Computed values

RbLaO2 (R-3m, #166) was studied in evGW@r2SCAN, where its theoretical lowest direct bandgap equals 5.638 eV.

γ-PbGe4O9 was studied in r²SCAN, where its elastic constant C44 equals 53.1 GPa, its elastic constant C55 equals 66.5 GPa, its elastic constant C66 equals 35.5 GPa, its elastic constant C15 equals -5.3 GPa, its elastic constant C25 equals -14.4 GPa and its elastic constant C35 equals -5.6 GPa.